First-principles data

| crystal | space group | system | theory | result |
|---|---|---|---|---|
| monoclinic NbCo2B2 (niobium cobalt boride) | P2_1/m | - | r2SCAN | bulk resistivity times mean free path along the axis where the product is largest 19.0 ×10⁻¹⁶ Ω m² |
| orthorhombic CsAsSe2 | Pbca | germanium-for-arsenic substitution | r2SCAN+rVV10 with HSE06 band edges | number of unpaired electrons per defect of charge +1 0.00; number of unpaired electrons per defect of charge 0 1; number of unpaired electrons per defect of charge -1 0.00 |
| hexagonal LiSmGe (lithium samarium germanide) | P-62m | - | HSE06 | thermopower of the undoped material at 300 K assuming DOS-proportional scattering -67 μV/K; thermopower of the undoped material at 600 K assuming DOS-proportional scattering -52 μV/K; thermopower of the undoped material at 900 K assuming DOS-proportional scattering -44 μV/K |
| trigonal CaCd2O3 (calcium cadmium oxide) | P-3m1 | - | r2SCAN | nearest-neighbour bond length d(Ca–O) 2.36 angstrom; nearest-neighbour bond length d(Cd–O) 2.36 angstrom |